Calculated properties

## KNa2Ga3Te6 (space group C2/m)
r2SCAN results
volume of the conventional unit cell (24 atoms): 693.8 Å³

## U2W (space group I4/mmm)
r2SCAN results
volume of the conventional unit cell: 113.3 Å³
number of atoms in the cell: 6

## ordered GeSe0.5S0.5 (space group R3m)
r²SCAN+rVV10 results
unit cell volume (hexagonal axes, 12 atoms): 299.0 Å³

## HoPtGe (space group Pnma)
r2SCAN results
volume of the unit cell (12 atoms): 228.5 Å³

## Ag3OsI2F6 (space group C2/m)
r2SCAN results
cell volume V: 497.5 Å³
number of formula units Z: 2

## SiGe3N4O2 (space group P1)
r2SCAN results
unit cell volume: 133.1 Å³
number of formula units Z: 1
volume per atom: 13.31 Å³

## MgYAu4 (space group F-43m)
r2SCAN results
cell volume V: 478.4 Å³
number of atoms in the cell: 24

## Rb5RhSO2 (space group P4/mmm)
PBEsol results
conventional cell volume: 277.2 Å³
number of atoms in the cell: 9
volume per atom: 30.80 Å³

## Sc2Hf2N3 (space group C2/m)
r2SCAN results
conventional cell volume: 185.1 Å³
number of formula units Z: 2

## ZrPtNiSi2 (space group F222)
r2SCAN results
volume of the conventional unit cell (Z = 4): 296.1 Å³

## Ga2TeS (space group P63mc)
PET-OMat-S+D3(BJ) (machine-learned potential) results
unit cell volume (8 atoms): 205.2 Å³

## CdSnSe2 (space group P4/mmm)
r2SCAN results
unit-cell volume: 99.94 Å³
number of formula units Z: 1

## Ca3Ag4In2 (space group C2/m)
PBEsol results
unit-cell volume: 426.7 Å³
number of formula units Z: 2

## ZrPo (space group P63/mmc)
PET-MAD-S 1.6 (machine-learned potential) results
conventional cell volume: 106.6 Å³
number of formula units Z: 2

## RuOs3Al8 (space group Immm)
PET-OMAD-S (machine-learned potential) results
conventional cell volume: 330.1 Å³
number of formula units Z: 2
volume per atom: 13.75 Å³

## TlBr3 (space group R-3m)
r²SCAN+rVV10 results
volume of the conventional unit cell (hexagonal axes): 368.4 Å³
number of formula units Z: 3
volume per atom: 30.70 Å³